Simulation summary

## monoclinic Lu<sub>3</sub>VO<sub>7</sub> in No. 12
r²SCAN results
cell volume V: 1774 Å³
number of formula units Z: 12

## cubic perovskite rubidium magnesium fluoride in No. 221
PET-MAD-S 1.6 (machine-learned potential) results
cell volume V (5 atoms): 66.72 Å³

## Sc2YN3 in P-3m1
LDA results
cell volume V: 71.26 Å³
number of atoms in the cell: 6

## zinc aluminate spinel in No. 227
revTPSS results
cell volume V: 535.9 Å³
number of formula units Z: 8
volume per atom: 9.570 Å³

## orthorhombic PtPdSi<sub>2</sub> in No. 31
PET-MAD-S 1.6 (machine-learned potential) results
cell volume V: 119.3 Å³
number of atoms in the cell: 8

## zinc-blende aluminum arsenide
PBEsol results
cell volume V: 183.3 Å³
number of atoms in the cell: 8

## trigonal Sc<sub>2</sub>HfAu<sub>2</sub> in No. 164
HSE06 results
cell volume V: 110.3 Å³
number of formula units Z: 1
volume per atom: 22.07 Å³

## tetragonal Hf<sub>2</sub>Rh<sub>2</sub>Ag in No. 127
r²SCAN results
cell volume V: 178.2 Å³
number of atoms in the cell: 10
volume per atom: 17.82 Å³

## monoclinic GaAl<sub>2</sub>BSb<sub>4</sub> in No. 6
r²SCAN+SOC results
cell volume V: 209.7 Å³
number of atoms in the cell: 8

## CaGeP2 in I-42d
HSE06 results
cell volume V: 369.1 Å³
number of formula units Z: 4

## MnCoPdAu6 in Cm
r²SCAN results
cell volume V (Z = 2): 295.3 Å³

## trigonal HfZrS<sub>2</sub>Te<sub>2</sub> in No. 156
optB88-vdW results
cell volume V: 164.9 Å³
number of formula units Z: 1

## wolframite-type magnesium tungstate
r²SCANh results
cell volume V (Z = 2): 130.2 Å³
volume per atom: 10.85 Å³

## hexagonal HfNbAlC in No. 186
PBE results
cell volume V: 124.6 Å³
number of formula units Z: 2
volume per atom: 15.58 Å³

## tetragonal Y<sub>3</sub>Fe<sub>2</sub> in No. 127
r²SCAN results
cell volume V (10 atoms): 239.7 Å³

## TiGeO4 in P-421m
rigid-ion Morse (force field) results
cell volume V: 119.1 Å³
number of atoms in the cell: 12